compound & space group & case & theory & remark & result \\
\hline
NaPr(SeO4)2 & P-1 & Na on Pr's site & r2SCAN with HSE06 band edges & further charges may be stable & emission width at 300 K (electron capture at charge -1) 0.76 eV \\
Pt$_2$Zn$_3$Sn$_2$ & P6$_3$/mmc & - & r2SCAN & - & width of hyperbolic range 0.00 eV; mean interband ε2 from 800 to 2500 nm 28 \\
Sc$_2$YAl$_2$N$_5$ & R3m & - & PBEsol & - & lowest optical phonon at the zone centre (negative if imaginary) 112.6 cm⁻¹; mean lattice thermal conductivity at 300 K 7.694 W/(m K); lattice thermal conductivity across the c axis at 300 K 8.296 W/(m K); lattice thermal conductivity along the c axis at 300 K 6.490 W/(m K); mean lattice thermal conductivity at 300 K with a single isotope of each element 7.695 W/(m K) \\
Ca$_3$Co(SeO$_3$)$_4$ & I4$_1$/a & - & r2SCAN+U & - & mean on site force constant (Ca) 112 N/m; mean on site force constant (Co) 201 N/m; mean on site force constant (Se) 576 N/m; mean on site force constant (O) 233 N/m \\
La6AgZn3 & P21/m & - & r2SCAN & - & calculated band gap 0.00 eV \\
Na$_5$P$_3$O$_{10}$ & C2/c & - & r2SCAN & - & electrons per atom (filled shells, P 3p) 1.1; band centre from the valence band top (filled shells, P 3p) -4.91 eV; electrons per atom (filled shells, O 2p) 5.1; band centre from the valence band top (filled shells, O 2p) -2.55 eV \\
Nb$_4$Re & R-3m & - & r2SCAN & - & plasma frequency 6.27 eV; rms Fermi velocity 5.87 ×10⁵ m/s; resistivity times mean free path 8.01 ×10⁻¹⁶ Ω m²; lowest plasma frequency 5.74 eV; highest plasma frequency 6.51 eV; resistivity times mean free path along best axis 7.30 ×10⁻¹⁶ Ω m² \\
IrPd3 & Pm-3m & on the lattice of IrRh3 & r2SCAN & - & bulk modulus 313 GPa \\